1. W on GaSb(001): r²SCAN with HSE06 band edges (remark: this method failed a lab check: a barrier's change between two contacts on one III–V crystal; this method failed a lab check: a barrier's change between two nitrides or other such compounds on Si or Ge) electron barrier 0.38 eV, hole barrier 0.16 eV
2. MgY2S3 in P-3m1: SevenNet-l3i5 (machine-learned potential) shear modulus (Hill average) 28.96 GPa, Young's modulus (Hill average) 77.13 GPa, elastic constant C11 106.9 GPa, elastic constant C12 54.50 GPa, elastic constant C13 63.70 GPa, elastic constant C33 111.8 GPa
3. MnSbS2Cl in Pnma: r²SCAN+rVV10 and PBEsol+U highest polar longitudinal frequency 341 cm-1
4. Ca3AlN3 in Cmce, temperature: 300 K: r²SCAN median free path (heat carriers) 30 nm, median speed (heat carriers) 3.8 km/s, median lifetime (heat carriers) 7.3 ps
5. C15H15N5O3Zn in P-1: r²SCAN+rVV10 shifted to the HSE06 gap onset of direct absorption at 1 per μm 3.46 eV, calculated onset above band gap 0.04 eV, onset of direct absorption at 10 per μm 3.49 eV, direct absorption at 589 nm 0.00 per μm, efficiency of an ideal solar cell 0.5 μm thick by direct absorption 1.2 %
6. WCoP2 in P6_3/mmc: r²SCAN wavelength (dip in reflectance) 520 nm, reflectance (dip in reflectance) 43 %
7. BiCuPtS3 in P212121: r²SCAN strongest infrared line 280 cm-1, strongest infrared line's intensity 156 km/mol, total infrared intensity 1178 km/mol, highest polar longitudinal frequency 370 cm-1
8. K2SnO2 in P212121, at 300 K: r²SCAN lattice thermal conductivity 1.1 W/(m K), isotopically pure lattice thermal conductivity 1.1 W/(m K), lattice thermal conductivity in 100 nm grains 0.94 W/(m K), lattice thermal diffusivity 0.66 mm²/s, isochoric heat capacity 1.69 MJ/(m³ K), heat capacity weighted anharmonic linewidth percent of frequency 4.3